Calculated properties

formula, symmetry, theory, result
PdSnSe3, C2/m, optB88-vdW, cell volume V (20 atoms) 553.9 Å³
Ag2CdGeSe3Te, Cm, PBEsol, cell volume V 431.2 Å³; number of formula units Z 2
BaCuO2, C2, HSE06+D3, cell volume V (24 atoms) 420.2 Å³
Rb2CuFeSe4, Fddd, r2SCAN+rVV10, cell volume V 1756 Å³; number of formula units Z 8
Sn2GeSi, Pmm2, SCAN, cell volume V 111.3 Å³; number of atoms in the cell 4; volume per atom 27.82 Å³
HfZr3Ni4Au2, Amm2, r2SCAN, cell volume V 322.3 Å³; number of formula units Z 2
LiCuGe, P-6m2, r2SCAN, cell volume V 42.60 Å³; number of atoms in the cell 3
RbSn2F5, P21/m, r2SCAN+rVV10, cell volume V (16 atoms) 296.5 Å³